Calculated properties

monoclinic ordered SnS₁.₇₅Se₀.₂₅ [Cm, no. 8] was studied in PBE+D3(BJ), where its cell volume V (24 atoms) equals 550.3 Å³.

tetragonal Zr₂TiN₃ [I4/mmm, no. 139] was studied in DFT (LDA), where its cell volume V equals 131.0 Å³ and its number of formula units Z equals 2.

orthorhombic ordered Zr₀.₅Ti₂.₅N₄ [Cmmm, no. 65] was studied in DFT (PBEsol), where its cell volume V equals 295.0 Å³, its number of atoms in the cell equals 28 and its volume per atom equals 10.53 Å³.

tetragonal Ni₆TaSb [P4/mmm, no. 123] was studied in TM, where its cell volume V (Z = 1) equals 97.64 Å³.

cubic spinel lithium manganese oxide was studied in DFT (PBE), where its cell volume V (Z = 8) equals 574.0 Å³.

tetragonal lithium periodate [I4₁/a, no. 88] was studied in DFT (r2SCAN), where its cell volume V equals 298.6 Å³ and its number of formula units Z equals 4.

Within DFT (r2SCAN), hexagonal yttrium orthoferrite [P6₃/mmc, no. 194] (remark: not the ground state) is found to have a cell volume V (Z = 2) of 126.4 Å³ and a volume per atom of 12.64 Å³.

Within PBE+U, glaserite-type V₂YK₃O₈ is found to have a cell volume V (Z = 1) of 240.5 Å³.

Within DFT (r2SCAN), fcc Y [Fm-3m] is found to have a cell volume V of 132.6 Å³ and a number of atoms in the cell of 4.

Within r²SCAN+rVV10, orthorhombic GaSbTe₂ [Pnma, no. 62] is found to have a cell volume V of 545.9 Å³, a number of atoms in the cell of 16 and a volume per atom of 34.12 Å³.

tetragonal Zn₁₆Mg₁₅PbS₃₂ [I-4m2, no. 119] was studied in r²SCANh, where its cell volume V equals 2737 Å³ and its number of formula units Z equals 2.

Within DFT (r2SCAN), orthorhombic CuRh₃La₄ [Pmm2, no. 25] is found to have a cell volume V of 191.8 Å³ and a number of formula units Z of 1.

rhombohedral germanium diiodide [R-3m, no. 166] was studied in r²SCAN+rVV10, where its cell volume V (hexagonal axes) equals 321.6 Å³ and its number of atoms in the cell equals 9.

tetragonal AuTaTi [P4/nmm, no. 129] was studied in rev-vdW-DF2, where its cell volume V equals 103.1 Å³ and its number of atoms in the cell equals 6.

Within DFT (r2SCAN), rhombohedral Al₂Ti₅C₃ [R-3m, no. 166] is found to have a cell volume V (hexagonal axes, Z = 3) of 394.5 Å³ and a volume per atom of 13.15 Å³.

Within r²SCAN+SOC, tetragonal MgHf [P4/nmm, no. 129] is found to have a cell volume V (Z = 2) of 89.80 Å³.

Within DFT (PBEsol), ZrS2 [Fm-3m] is found to have a cell volume V of 237.2 Å³ and a number of formula units Z of 4.

Within SevenNet-0 (machine-learned potential), rhombohedral SnGe₃Se₄ [R-3m, no. 166] is found to have a cell volume V (hexagonal axes) of 581.6 Å³, a number of formula units Z of 3 and a volume per atom of 24.23 Å³.

Cr7Ga3 [C2/m] was studied in DFT (PBEsol) (remark: doubtful), where its cell volume V (20 atoms) equals 249.2 Å³ and its volume per atom equals 12.46 Å³.

Ca2SnTe2Se [C2/m] was studied in hybrid DFT (HSE06), where its cell volume V (24 atoms) equals 739.1 Å³ and its volume per atom equals 30.80 Å³.

tetragonal Al₄Ti [I4/m, no. 87] was studied in MACE-MPA-0 (machine-learned potential), where its cell volume V (10 atoms) equals 158.7 Å³.

Within r²SCAN+U, monoclinic Ti₁₀O₁₃ [C2/m, no. 12] is found to have a cell volume V (46 atoms) of 482.1 Å³ and a volume per atom of 10.48 Å³.

Within rVV10, Sn2Se3 [C2/m] is found to have a cell volume V of 271.6 Å³ and a number of atoms in the cell of 10.

monoclinic Al₂In₂N₃Sb [Pm, no. 6] was studied in DFT (r2SCAN), where its cell volume V equals 133.0 Å³, its number of atoms in the cell equals 8 and its volume per atom equals 16.62 Å³.